Compound	Symmetry	Functional	Remark	Formation energy per atom [eV/atom]
Ra2BiInO5	Cc, No. 9	r²SCAN	-	-2.05
Mg2IrGa	Fm-3m	r²SCAN	-	-0.26
Sc6Nb2C5	R-3m, No. 166	LDA	-	-0.64
BaSrYH7	Cm, No. 8	r2SCAN+rVV10	-	-0.65
SnW3O8	Immm	LAK	doubtful: it includes the strain energy of another functional's geometry	-1.96
silver chromium diselenide (AgCrSe2)	R-3m, No. 166	r²SCAN	-	-0.55
Zr2Cu4As5	I4/mmm, No. 139	r²SCAN	-	-0.49
BaMg2F6	Fm-3m	HSE06	-	-3.78